First-principles data

Task: estimate the vdW-DF-cx result for Ba2Cu3O5 [Cmmm].
Answer: conventional cell volume (20 atoms) 300.1 Å³

Task: estimate the PET-OMat-S (machine-learned potential) result for La3LuNi4Sn2 [Amm2].
Answer: conventional cell volume (Z = 2) 432.1 Å³

Q: What does rev-vdW-DF2 give for SrRhAl4Si2 [P4/mmm]?
A: The conventional cell volume is 148.0 Å³, the number of atoms in the cell is 8 and the volume per atom is 18.50 Å³.

Task: estimate the DFT-r2SCAN result for HoH3 [P-3c1].
Answer: conventional cell volume 222.2 Å³ and number of formula units Z 6

Task: estimate the MACE-MPA-0 (machine-learned potential) result for spinel Sn2SiN4.
Answer: conventional cell volume 648.6 Å³, number of formula units Z 8 and volume per atom 11.58 Å³

Task: estimate the DFT-HSE06 result for LiTlCl2 [Cmcm].
Answer: conventional cell volume (16 atoms) 422.8 Å³

Q: What does DFT-PBEsol give for Ca2Hf3O8 [C2/m]?
A: The conventional cell volume is 361.4 Å³ and the number of atoms in the cell is 26.

Q: What does DFT-r2SCAN give for Sc2Se2S [C2/m]?
A: The conventional cell volume is 463.2 Å³, the number of formula units Z is 4 and the volume per atom is 23.16 Å³.

Q: What does DFT-r2SCAN give for SrMgGe [Pnma]?
A: The conventional cell volume is 308.4 Å³ and the number of formula units Z is 4.

Task: estimate the r2SCAN+rVV10 result for NaSH·H2O [C2/m].
Answer: conventional cell volume (Z = 4) 346.1 Å³ and volume per atom 14.42 Å³

Q: What does DFT-r2SCAN give for Ti4Pd [I4/mmm]?
A: The conventional cell volume (Z = 2) is 165.3 Å³ and the volume per atom is 16.53 Å³.

Q: What does DFT-PBEsol give for Al4NAs2Sb [I-4]?
A: The conventional cell volume (Z = 2) is 321.6 Å³ and the volume per atom is 20.10 Å³.

Task: estimate the DFT-r2SCAN result for ScCuSb [P-6m2].
Answer: conventional cell volume 120.4 Å³ and number of formula units Z 2

Task: estimate the r2SCAN+rVV10 result for SO2 [Fm-3m].
Answer: conventional cell volume (12 atoms) 115.0 Å³

Task: estimate the DFT-PBEsol result for WC-type TaC.
Answer: conventional cell volume (2 atoms) 22.68 Å³ and volume per atom 11.34 Å³

Q: What does DFT-r2SCAN give for genthelvite (Zn4Be3Si3O12S)?
A: The conventional cell volume is 531.8 Å³, the number of formula units Z is 2 and the volume per atom is 11.56 Å³.